First-principles data

At the r2SCAN with the gap of HSE06, with independent particles level, monoclinic ordered Ga₀.₅Al₀.₅BO₃ in P2/c shows a maximum principal long-wavelength index of refraction of 1.79 and a single-oscillator energy E_0 of 13.1 eV.